Simulation summary

HSEsol predicts that MgBe2N2 in P-3m1 has a unit cell volume (Z = 1) of 37.10 Å³ and a volume per atom of 7.420 Å³.
DFT-r2SCAN gives Y2NiAl8 in P4/mmm a cell volume V (11 atoms) of 196.6 Å³.
HSE06+D3 gives Ba3Sc(CO3)F7 in Cmcm a unit-cell volume of 904.2 Å³ and a number of atoms in the cell of 60.
DFT-r2SCAN predicts that KSb(AsO4)2 in R-3 has a volume of the conventional unit cell (hexagonal axes) of 551.5 Å³ and a number of atoms in the cell of 36.
DFT-r2SCAN predicts that Hf2BeB3 in P6/mmm has a cell volume V of 126.2 Å³ and a number of formula units Z of 2.
OFR2 gives Ba2CaTaO6 in C2/m a cell volume of 302.3 Å³ and a number of atoms in the cell of 20.
DFT-r2SCAN predicts that AlW3N6 in C2/m has a unit cell volume (40 atoms) of 384.4 Å³.
DFT (LDA) gives Al3V3N8 in P-6 a unit cell volume (Z = 1) of 169.1 Å³.
MACE-MPA-0 (machine-learned potential) gives ScLuO3 in R3c a volume of the conventional unit cell (hexagonal axes, Z = 6) of 381.3 Å³.
DFT-PBEsol predicts that RuCuAl2 in P4/mmm has a volume of the conventional unit cell of 52.27 Å³, a number of formula units Z of 1 and a volume per atom of 13.07 Å³.
DFT-PBEsol predicts that NaH2N in I-4 has a unit-cell volume of 390.4 Å³, a number of atoms in the cell of 32 and a volume per atom of 12.20 Å³.
DFT-PBE predicts that MnFe in P4/mmm (remark: doubtful: the run may have ended in a false, metastable or unconverged electronic or spin state) has a cell volume V of 20.95 Å³, a number of formula units Z of 1 and a volume per atom of 10.48 Å³.
DFT-r2SCAN gives Rb3YF6 in I4/mmm a volume of the unit cell of 469.6 Å³, a number of formula units Z of 2 and a volume per atom of 23.48 Å³.
PET-MAD-S 1.6 (machine-learned potential) predicts that HfAg3 in P4/nmm has a conventional cell volume of 148.2 Å³ and a number of atoms in the cell of 8.
DFT-r2SCAN predicts that ZnMg4Se2Te3 in I-4m2 has a unit cell volume of 592.3 Å³ and a number of atoms in the cell of 20.
DFT-PBE gives L12 TaIr3 in Pm-3m a unit cell volume of 60.30 Å³ and a number of atoms in the cell of 4.
DFT-PBEsol gives Mg2Pb3GeSn2S8 in C2/m a unit cell volume of 718.7 Å³, a number of atoms in the cell of 32 and a volume per atom of 22.46 Å³.
DFT-HSE06 gives La3Cu7Pd2 in R-3m a volume of the conventional unit cell (hexagonal axes) of 645.3 Å³ and a number of formula units Z of 3.
r2SCAN+rVV10 predicts that La3Sb2Te3 in I4/mmm has a unit cell volume (Z = 2) of 533.3 Å³ and a volume per atom of 33.33 Å³.
r2SCAN+U gives Ni2MnFeO6 in R3 a cell volume (hexagonal axes, 30 atoms) of 289.2 Å³.
DFT-r2SCAN predicts that Ti3MoRu2 in P4/mmm has a cell volume of 89.33 Å³ and a number of atoms in the cell of 6.
DFT-HSE06 gives WPt3Cu2 in P4/mmm a unit cell volume (6 atoms) of 84.55 Å³ and a volume per atom of 14.09 Å³.
PET-OMat-S (machine-learned potential) predicts that PtAl4 in Ccce has a unit-cell volume of 356.9 Å³ and a number of formula units Z of 4.
PET-OMat-S (machine-learned potential) gives LiBeN in P21/c a unit cell volume of 102.6 Å³ and a number of formula units Z of 4.
WC predicts that Ba4Pt in Pm-3m has a volume of the unit cell of 243.8 Å³ and a number of formula units Z of 1.
DFT-r2SCAN gives Cd2HgSe3 in Cc a volume of the unit cell of 697.7 Å³ and a number of atoms in the cell of 24.
r2SCAN+rVV10 predicts that Mo2CrNbN4 in P-3m1 has a conventional cell volume (8 atoms) of 77.47 Å³.
DFT-PBEsol gives InGa2P2As in Imm2 a volume of the unit cell of 270.5 Å³, a number of atoms in the cell of 12 and a volume per atom of 22.54 Å³.
SevenNet-0 (machine-learned potential) predicts that Ta7Pd in Pm-3 has a unit cell volume of 145.8 Å³, a number of formula units Z of 1 and a volume per atom of 18.23 Å³.
DFT-PBEsol predicts that AgCu7 in I4/mmm has a unit-cell volume (Z = 2) of 192.2 Å³.
DFT-PBEsol gives Ru4Rh2CoNiAl8 in Cmmm a volume of the conventional unit cell of 409.5 Å³ and a number of formula units Z of 2.
SevenNet-0 (machine-learned potential) gives Ba2ScAsS3O3 in Fmm2 a unit cell volume (Z = 4) of 788.1 Å³ and a volume per atom of 19.70 Å³.